Simulation summary

Task: estimate the an optimally tuned hybrid (PBE-based) result for γ-lithium metaborate.
Answer: offset of the lowest direct gap above the band gap, calculated with the optimally tuned hybrid 0.07 eV, optimally tuned short-range exact-exchange fraction 36.0 % and Wannier function spread (tuning orbital) 1.82 Å²

Task: estimate the an optimally tuned hybrid (PBE-based) result for akimotoite (magnesium metasilicate) in R-3, No. 148.
Answer: offset of the lowest direct gap above the band gap, calculated with the optimally tuned hybrid 0.10 eV, optimally tuned short-range exact-exchange fraction 34.5 % and Wannier function spread (tuning orbital) 0.83 Å²

Q: What does an optimally tuned hybrid (PBE-based, with a spin-orbit correction) give for sodium lanthanum sulfide (NaLaS2) in P-3m1, No. 164?
A: The offset of the lowest direct gap above the band gap, calculated with the optimally tuned hybrid is 0.31 eV.

Task: estimate the an optimally tuned hybrid (PBE-based, with a spin-orbit correction) result for Mg1 P2 Sn1 in Pna21, No. 33.
Answer: offset of the lowest direct gap above the band gap, calculated with the optimally tuned hybrid 0.00 eV